DFT results

* ThAl$_4$C$_4$ (space group P4/n): r2SCAN unit cell volume (18 atoms) 225.7 Å³